First-principles data

* SrTa2N4 (P21): the Bethe-Salpeter equation (on r²SCAN's bands) lowest singlet exciton binding energy from the Bethe–Salpeter equation 0.387 eV, splitting between the lowest singlet and the lowest bright exciton 0.000 meV, splitting between the lowest singlet and the first non-dark singlet 0.000 meV, total oscillator strength of the lowest bright exciton 0.57 per nm³, lowest bright exciton oscillator strength for optimally polarised light 1.7 per nm³, exciton singlet–triplet splitting 78.9 meV
* lanthanum yttrium aluminum oxide (LaYAl2O6) (Pmn2_1): the Bethe-Salpeter equation (on r²SCAN's bands) lowest singlet exciton binding energy from the Bethe–Salpeter equation 0.670 eV, splitting between the lowest singlet and the lowest bright exciton 0.000 meV, splitting between the lowest singlet and the first non-dark singlet 0.000 meV, total oscillator strength of the lowest bright exciton 0.34 per nm³, lowest bright exciton oscillator strength for optimally polarised light 1.0 per nm³
* GaGeO3 (P-31m): the Bethe-Salpeter equation (on r²SCAN's bands) lowest singlet exciton binding energy from the Bethe–Salpeter equation 0.260 eV, splitting between the lowest singlet and the lowest bright exciton 0.000 meV, splitting between the lowest singlet and the first non-dark singlet 0.000 meV, total oscillator strength of the lowest bright exciton 0.92 per nm³, lowest bright exciton oscillator strength for optimally polarised light 2.8 per nm³, exciton singlet–triplet splitting 96.5 meV
* gallium tin iridium oxide (Ga19Sn5IrO40) (Cm): the Bethe-Salpeter equation (on r²SCAN's bands) lowest singlet exciton binding energy from the Bethe–Salpeter equation 0.305 eV
* cesium silver niobium selenide (Cs2AgNbSe4) (Fddd): the Bethe-Salpeter equation (on r²SCAN's bands) lowest singlet exciton binding energy from the Bethe–Salpeter equation 0.970 eV, splitting between the lowest singlet and the lowest bright exciton 231 meV, splitting between the lowest singlet and the first non-dark singlet 151 meV, total oscillator strength of the lowest bright exciton 0.11 per nm³, lowest bright exciton oscillator strength for optimally polarised light 0.3 per nm³, exciton singlet–triplet splitting 192.2 meV
* AlSi4C4N (R3m), gap: HSE06: the Bethe-Salpeter equation (on r²SCAN's bands) lowest singlet exciton binding energy from the Bethe–Salpeter equation 0.196 eV, splitting between the lowest singlet and the first non-dark singlet 86 meV, exciton singlet–triplet splitting 16.6 meV
* calcium tin fluoride (CaSn3F12) (P-1), gap: G0W0: the Bethe-Salpeter equation (on r²SCAN's bands) lowest singlet exciton binding energy from the Bethe–Salpeter equation 1.301 eV, splitting between the lowest singlet and the lowest bright exciton 0.000 meV, splitting between the lowest singlet and the first non-dark singlet 0.000 meV, total oscillator strength of the lowest bright exciton 1.35 per nm³, lowest bright exciton oscillator strength for optimally polarised light 4.0 per nm³, exciton singlet–triplet splitting 698.5 meV
* CdSe2O5 (C2/c): the Bethe-Salpeter equation (on r²SCAN's bands) lowest singlet exciton binding energy from the Bethe–Salpeter equation 1.243 eV, splitting between the lowest singlet and the lowest bright exciton 0.000 meV, splitting between the lowest singlet and the first non-dark singlet 0.000 meV, total oscillator strength of the lowest bright exciton 2.30 per nm³, lowest bright exciton oscillator strength for optimally polarised light 6.9 per nm³, exciton singlet–triplet splitting 524.6 meV
* dysprosium magnesium titanium oxide (Dy2MgTiO6) (P2_1/c), gap: G0W0: the Bethe-Salpeter equation (on r²SCAN's bands) lowest singlet exciton binding energy from the Bethe–Salpeter equation 1.049 eV, splitting between the lowest singlet and the first non-dark singlet 0.000 meV, exciton singlet–triplet splitting 192.4 meV
* ordered LiMgGa0.5Al0.5N2 (P2_1): the Bethe-Salpeter equation (on r²SCAN's bands) lowest singlet exciton binding energy from the Bethe–Salpeter equation 0.183 eV, splitting between the lowest singlet and the lowest bright exciton 0.000 meV, splitting between the lowest singlet and the first non-dark singlet 0.000 meV, total oscillator strength of the lowest bright exciton 0.42 per nm³, lowest bright exciton oscillator strength for optimally polarised light 1.3 per nm³